Calculated properties

BaThO$_{3}$ in Pnma by HSE06 => theoretical direct gap E$_{g}$^dir 4.96 eV
CHAsO in Cmc2$_{1}$ by HSE06 => theoretical direct gap E$_{g}$^dir 3.84 eV
LiFe(AsO$_{4}$)F in P-1 by r²SCAN+U => theoretical direct gap E$_{g}$^dir 2.70 eV
KB$_{3}$O$_{5}$ in Cc by HSE06 => theoretical direct gap E$_{g}$^dir 6.32 eV
Ba$_{3}$ZnTa$_{2}$O$_{9}$ in P6$_{3}$/mmc by r²SCANh => theoretical direct gap E$_{g}$^dir 4.89 eV, bandgap calculated with spin–orbit coupling (SOC) 4.81 eV, ρ$_{calc}$ 7.63 g/cm3, energy relative to the most stable decomposition products 34 meV per atom [measured: Ba3ZnTa2O9 (hexagonal perovskite, P-3m1): density = 7.944 g/cm³ (ceramic, X-ray density)]
LiGaO$_{2}$ in Cmc2$_{1}$, non-spin-polarized by r²SCAN+U => theoretical direct gap E$_{g}$^dir 4.83 eV [measured: LiGaO2 (orthorhombic, Pna21): band gap = 5.6 eV]
RbLuZnTe3 in Cmcm by HSE06 => theoretical direct gap E$_{g}$^dir 2.08 eV
KTcAgH9 in Amm2 by r2SCAN => theoretical direct gap E$_{g}$^dir 3.65 eV
AgInTe$_{2}$ in P-4m2 by HSE06 => theoretical direct gap E$_{g}$^dir 0.68 eV, ρ$_{calc}$ 5.81 g/cm3, energy relative to the most stable decomposition products 11 meV per atom [measured: AgInTe2 (I-42d): smallest direct gap = 1.12 eV (300 K, absorption); AgInTe2 (chalcopyrite, I-42d): density = 6.12 g/cm³ (X-ray)]
TeBr$_{2}$ in P2$_{1}$/c by HSE06 => theoretical direct gap E$_{g}$^dir 1.77 eV
TlI$_{3}$ in C2/m by HSE06 => theoretical direct gap E$_{g}$^dir 1.71 eV
Mg$_{2}$SiS$_{4}$ in Pna2$_{1}$, non-spin-polarized by r²SCANh => theoretical direct gap E$_{g}$^dir 4.28 eV, ρ$_{calc}$ 2.17 g/cm3